DFT results

MgTa2C3 (space group C2/m) by r2SCAN -> net moment 0.00 μB/formula unit
BiOBr (space group C2/m) by PBE -> net moment 0.00 μB/formula unit
LuZnSiAs (space group P4/nmm) by r2SCAN -> net moment 0.00 μB/formula unit
TmMn4Ge (space group Cmcm) by r2SCAN (remark: 4f moments left out; the magnetic order is undecided) -> net moment 0.00 μB/formula unit
Cs2NaTlF6 (space group Fm-3m) by HSEsol -> net moment 0.00 μB/formula unit
CaPrNiAlO6 (space group R3) by r2SCAN (remark: 4f moments left out) -> net moment 0.00 μB/formula unit
Ta2Ni2H3 (space group P-4m2) by r2SCAN -> net moment 0.00 μB/formula unit
SrSnAs2 (space group C2/c) by r2SCAN+rVV10 -> net moment 0.00 μB/formula unit